[DFT-PBEsol] ScInGaAlAs4 [Pm]: hole effective mass (harmonic mean over directions) = 0.130 m₀
[HLE17] CdZn3O4 [Amm2, no. 38]: hole effective mass (harmonic mean over directions) = 0.844 m₀
[r2SCAN+D3(BJ)] C28H10F8Se4 [P2_1/c, no. 14], in the C28H10F8S4 lattice (remark: doubtful): hole effective mass (harmonic mean over directions) = 1.633 m₀
[DFT-PBEsol] RbTlK2Cd2O4 [P4mm, no. 99], 1/1 superlattice: hole effective mass (harmonic mean over directions) = 0.513 m₀
[DFT-r2SCAN] Ne [Im-3m], at 2 GPa (remark: doubtful): hole effective mass (harmonic mean over directions) = 4.470 m₀
[r2SCAN+D3(BJ)] C32H34N2O2S2 [P-1], at 1.5 GPa (remark: doubtful): hole effective mass (harmonic mean over directions) = 7.202 m₀
[DFT-HSE06] TiSi2C3 [Imm2, no. 44] (remark: doubtful): hole effective mass (harmonic mean over directions) = 0.872 m₀
[DFT-PBEsol] Rb2TlPO4 [Imm2] (remark: doubtful): hole effective mass (harmonic mean over directions) = 1.587 m₀
[r2SCAN+D3(BJ)] MgHgZn3S5 [R3m]: hole effective mass (harmonic mean over directions) = 0.551 m₀
[DFT-PBEsol] LaScAl2O6 [Imm2, no. 44], +1.6% biaxial strain in (001), no Poisson relaxation: hole effective mass (harmonic mean over directions) = 1.143 m₀, elastic strain energy = 6.554 meV atom⁻¹, mean in-plane normal stress in the tension-positive convention = 6.636 GPa
[PBEsol+D3] AuS2Cl [C2221], -1% uniaxial strain along [100]: hole effective mass (harmonic mean over directions) = 1.611 m₀
[DFT-r2SCAN] CdZn2Se2Te [P3m1], on the lattice of MgZn2Se2Te: hole effective mass (harmonic mean over directions) = 0.309 m₀
[DFT-PBEsol] ScLaO3 [C2/c]: hole effective mass (harmonic mean over directions) = 0.861 m₀, Voigt–Reuss–Hill shear modulus = 77.92 GPa, VRH-averaged elastic modulus E = 200.4 GPa, maximum zone-centre phonon frequency ω_max of the modelled cell = 682.9 1/cm, ν_VRH = 0.286, longitudinal acoustic velocity (polycrystalline average) = 6.644 km/s
[r2SCAN+D3(BJ)] KCaAs [P4/nmm, no. 129] (remark: doubtful): hole effective mass (harmonic mean over directions) = 2.656 m₀
[DFT-PBEsol] Ba3CaO4 [Pm-3m]: hole effective mass (harmonic mean over directions) = 0.868 m₀, Voigt–Reuss–Hill shear modulus = 42.31 GPa, VRH-averaged elastic modulus E = 108.5 GPa, elastic stiffness coefficient c11 = 147.2 GPa, elastic stiffness coefficient c12 = 51.12 GPa, elastic stiffness coefficient c44 = 38.89 GPa
[AK13] HgMg2S2Te [P3m1, no. 156]: hole effective mass (harmonic mean over directions) = 0.420 m₀
[SOGGA] Ge3Si11 [I-4m2, no. 119]: hole effective mass (harmonic mean over directions) = 0.194 m₀
[r2SCAN+D3(BJ)] MgSc2S4 [R-3m, no. 166], under +3.6% shear between [11-20] and [1-100]: hole effective mass (harmonic mean over directions) = 1.544 m₀, elastic strain energy = 1.640 meV atom⁻¹, shear stress = 0.622 GPa
[LAK] Al6AsP5 [Cm], +2% uniaxial strain along [001], other dimensions held: hole effective mass (harmonic mean over directions) = 0.375 m₀
[DFT (LDA)] tetragonal SrZrO3 [I4/mcm] (remark: doubtful): hole effective mass (harmonic mean over directions) = 0.796 m₀
[DFT-PBEsol] ZrMnO4 [P2_1/c, no. 14], in the TiMnO4 lattice: hole effective mass (harmonic mean over directions) = 2.500 m₀, maximum local spin moment = 2.474 μ_B
[DFT-r2SCAN] RbAu3Te2 [P-3m1, no. 164]: hole effective mass (harmonic mean over directions) = 0.553 m₀
[LDA (VWN)] 3R-MoSe2 [R3m], -2% uniaxial strain along [0001]: hole effective mass (harmonic mean over directions) = 0.940 m₀ [expt.: MoSe2 (phase not stated): hole mass = 0.67 m_e (monolayer, spin-resolved, lighter of two spin-split valence bands)]
[DFT-r2SCAN] TiSiO4 [I-4m2, no. 119]: hole effective mass (harmonic mean over directions) = 3.605 m₀
[TASK] HfZrBr8 [P2, no. 3] (remark: doubtful): hole effective mass (harmonic mean over directions) = 2.474 m₀
[DFT-PBEsol] K2AgTlI4 [P2/m, no. 10]: hole effective mass (harmonic mean over directions) = 1.130 m₀, Voigt–Reuss–Hill shear modulus = 6.47 GPa, VRH-averaged elastic modulus E = 16.85 GPa, ν_VRH = 0.302, longitudinal acoustic velocity (polycrystalline average) = 2.166 km/s
[SCAN] Ta2MoO8 [Cmm2, no. 35], under +6.75% shear between [010] and [001] (remark: doubtful: the cells may differ in a second way, such as a distortion that only some of them made, so their differences needn't come from the stated change): hole effective mass (harmonic mean over directions) = 2.199 m₀, elastic strain energy = 8.751 meV atom⁻¹
[DFT-r2SCAN] K3Au2I [P4/mmm, no. 123]: hole effective mass (harmonic mean over directions) = 0.286 m₀
[r2SCAN+rVV10] ZrMo2O8 [P-3m1, no. 164], ε_[11-20] = +2%, uniaxial (remark: doubtful: the cells may differ in a second way, such as a distortion that only some of them made, so their differences needn't come from the stated change): hole effective mass (harmonic mean over directions) = 2.348 m₀
[DFT-PBEsol] KBSiS4 [I-4, no. 82] (remark: doubtful): hole effective mass (harmonic mean over directions) = 1.144 m₀
[DFT-r2SCAN] LiIrAs2O6 [R3, no. 146] (remark: doubtful: two programs disagree under PBEsol): hole effective mass (harmonic mean over directions) = 2.609 m₀
[rVV10] ScSiTe3 [P-31m, no. 162]: hole effective mass (harmonic mean over directions) = 0.321 m₀, Voigt–Reuss–Hill shear modulus = 16.65 GPa, VRH-averaged elastic modulus E = 41.69 GPa, elastic stiffness coefficient c11 = 74.88 GPa, elastic stiffness coefficient c12 = 19.05 GPa